{"formula": "Th₂AsI₂", "sg": "R3̄m", "xc": "r²SCAN+rVV10, harmonic", "top of the phonon spectrum by r2SCAN [cm⁻¹]": 226, "vibrational entropy at 298 K by r2SCAN [J/(mol K)]": 226.0, "frequency of the most imaginary phonon by r2SCAN with dispersion forces (negative, or 0 if there is none) [cm⁻¹]": 0}
{"formula": "CuSn2Sb3", "sg": "Cc", "xc": "r²SCAN+rVV10, harmonic", "top of the phonon spectrum by r2SCAN [cm⁻¹]": 215, "vibrational entropy at 298 K by r2SCAN [J/(mol K)]": 251.4, "most imaginary phonon (negative, or 0 if there is none) by r2SCAN [cm⁻¹]": 0, "root-mean-square displacement of Sn along one axis at 0 K by r2SCAN [Å]": 0.0413, "mean frequency of Sn's vibrations by r2SCAN [cm⁻¹]": 121, "mean force constant of Sn by r2SCAN [N/m]": 128}
{"formula": "Zn₂Ac₃Si₄", "sg": "C2/m", "xc": "r²SCAN+rVV10, harmonic", "top of the phonon spectrum by r2SCAN [cm⁻¹]": 386, "vibrational entropy at 298 K by r2SCAN [J/(mol K)]": 306.0, "most imaginary phonon (negative, or 0 if there is none) by r2SCAN [cm⁻¹]": 0, "root-mean-square displacement of Zn along one axis at 0 K by r2SCAN with dispersion forces [Å]": 0.0451, "mean frequency of Zn's vibrations by r2SCAN [cm⁻¹]": 149, "mean force constant of Zn by r2SCAN [N/m]": 102}
{"formula": "Be₂Hf₄GeSiTe₂", "sg": "Imm2", "xc": "r²SCAN+rVV10, harmonic", "top of the phonon spectrum by r2SCAN [cm⁻¹]": 623, "vibrational entropy at 298 K by r2SCAN [J/(mol K)]": 298, "most imaginary phonon (negative, or 0 if there is none) by r2SCAN [cm⁻¹]": 0, "root-mean-square displacement of Ge along one axis at 0 K by r2SCAN [Å]": 0.0348, "mean frequency of Ge's vibrations by r2SCAN [cm⁻¹]": 219, "mean force constant of Ge by r2SCAN [N/m]": 226}
{"formula": "NiSbAs", "sg": "Pmn21", "xc": "r²SCAN+rVV10, harmonic", "top of the phonon spectrum by r2SCAN [cm⁻¹]": 269, "vibrational entropy at 298 K by r2SCAN [J/(mol K)]": 96.9, "most imaginary phonon (negative, or 0 if there is none) by r2SCAN [cm⁻¹]": 0, "root-mean-square displacement of Sb along one axis at 0 K by r2SCAN [Å]": 0.0349, "mean frequency of Sb's vibrations by r2SCAN [cm⁻¹]": 134, "mean force constant of Sb by r2SCAN [N/m]": 148}
{"formula": "ZnNi₂La₂", "sg": "Immm", "xc": "r²SCAN+rVV10, harmonic", "top of the phonon spectrum by r2SCAN [cm⁻¹]": 185, "vibrational entropy at 298 K by r2SCAN [J/(mol K)]": 219.5, "most imaginary phonon (negative, or 0 if there is none) by r2SCAN [cm⁻¹]": 0, "root-mean-square displacement of Zn along one axis at 0 K by r2SCAN with dispersion forces [Å]": 0.0463, "mean frequency of Zn's vibrations by r2SCAN [cm⁻¹]": 139, "mean force constant of Zn by r2SCAN [N/m]": 81}
{"formula": "2H-MoTe₂", "measured": "standard entropy 115.27 J/(mol K)", "xc": "r²SCAN+rVV10, harmonic", "top of the phonon spectrum by r2SCAN [cm⁻¹]": 293, "vibrational entropy at 298 K by r2SCAN [J/(mol K)]": 105.6, "frequency of the most imaginary phonon by r2SCAN with dispersion forces (negative, or 0 if there is none) [cm⁻¹]": 0}
{"formula": "PtK₂Te₂", "sg": "Cmc2₁", "xc": "r²SCAN+rVV10, harmonic", "top of the phonon spectrum by r2SCAN [cm⁻¹]": 188, "vibrational entropy at 298 K by r2SCAN [J/(mol K)]": 223.0, "most imaginary phonon (negative, or 0 if there is none) by r2SCAN [cm⁻¹]": 0, "mean frequency of Te's vibrations by r2SCAN [cm⁻¹]": 110, "mean force constant of Te by r2SCAN [N/m]": 111}
{"formula": "MgCa₃Te₄", "sg": "Cmmm", "xc": "r²SCAN+rVV10, harmonic", "top of the phonon spectrum by r2SCAN [cm⁻¹]": 241, "vibrational entropy at 298 K by r2SCAN [J/(mol K)]": 322.4, "most imaginary phonon (negative, or 0 if there is none) by r2SCAN [cm⁻¹]": 0, "root-mean-square displacement of Te along one axis at 0 K by r2SCAN [Å]": 0.0406, "mean frequency of Te's vibrations by r2SCAN [cm⁻¹]": 92, "mean force constant of Te by r2SCAN [N/m]": 74}
{"formula": "ZnCaS₂", "sg": "Pmn2₁", "xc": "r²SCAN+rVV10, harmonic", "top of the phonon spectrum by r2SCAN [cm⁻¹]": 385, "vibrational entropy at 298 K by r2SCAN [J/(mol K)]": 120.4, "most imaginary phonon (negative, or 0 if there is none) by r2SCAN [cm⁻¹]": 0, "root-mean-square displacement of Zn along one axis at 0 K by r2SCAN with dispersion forces [Å]": 0.0496, "mean frequency of Zn's vibrations by r2SCAN [cm⁻¹]": 138, "mean force constant of Zn by r2SCAN [N/m]": 96}
{"formula": "CdAg₄Ge₂S₇", "sg": "Cc", "xc": "r²SCAN+rVV10, harmonic", "top of the phonon spectrum by r2SCAN [cm⁻¹]": 428, "vibrational entropy at 298 K by r2SCAN [J/(mol K)]": 522, "most imaginary phonon (negative, or 0 if there is none) by r2SCAN [cm⁻¹]": 0, "root-mean-square displacement of Ge along one axis at 0 K by r2SCAN [Å]": 0.0432, "mean frequency of Ge's vibrations by r2SCAN [cm⁻¹]": 203, "mean force constant of Ge by r2SCAN [N/m]": 244}
{"formula": "CuZr₂Hf₃ScTe₂", "sg": "P3₁21", "xc": "r²SCAN+rVV10, harmonic", "top of the phonon spectrum by r2SCAN [cm⁻¹]": 255, "vibrational entropy at 298 K by r2SCAN [J/(mol K)]": 322.2, "most imaginary phonon (negative, or 0 if there is none) by r2SCAN [cm⁻¹]": 0, "root-mean-square displacement of Te along one axis at 0 K by r2SCAN [Å]": 0.0325, "mean frequency of Te's vibrations by r2SCAN [cm⁻¹]": 141, "mean force constant of Te by r2SCAN [N/m]": 164}
{"formula": "Bi₂SbTe₃", "sg": "P3̄m1", "xc": "r²SCAN+rVV10, harmonic", "top of the phonon spectrum by r2SCAN [cm⁻¹]": 175, "vibrational entropy at 298 K by r2SCAN [J/(mol K)]": 298.2, "most imaginary phonon (negative, or 0 if there is none) by r2SCAN [cm⁻¹]": 0, "root-mean-square displacement of Sb along one axis at 0 K by r2SCAN [Å]": 0.0431, "mean frequency of Sb's vibrations by r2SCAN [cm⁻¹]": 100, "mean force constant of Sb by r2SCAN [N/m]": 88}
{"formula": "Sc₃SbTe₂", "sg": "Immm", "xc": "r²SCAN+rVV10, harmonic", "top of the phonon spectrum by r2SCAN [cm⁻¹]": 227, "vibrational entropy at 298 K by r2SCAN [J/(mol K)]": 227.4, "most imaginary phonon (negative, or 0 if there is none) by r2SCAN [cm⁻¹]": 0, "root-mean-square displacement of Te along one axis at 0 K by r2SCAN [Å]": 0.0379, "mean frequency of Te's vibrations by r2SCAN [cm⁻¹]": 110, "mean force constant of Te by r2SCAN [N/m]": 107}
{"formula": "chalcopyrite GaAgTe₂", "measured": "standard entropy 186.8 J/(mol K) (298 K, EMF)", "xc": "r²SCAN+rVV10, harmonic", "top of the phonon spectrum by r2SCAN [cm⁻¹]": 217, "vibrational entropy at 298 K by r2SCAN [J/(mol K)]": 178.0, "most imaginary phonon (negative, or 0 if there is none) by r2SCAN [cm⁻¹]": 0, "root-mean-square displacement of Te along one axis at 0 K by r2SCAN [Å]": 0.0416, "mean frequency of Te's vibrations by r2SCAN [cm⁻¹]": 113, "mean force constant of Te by r2SCAN [N/m]": 120}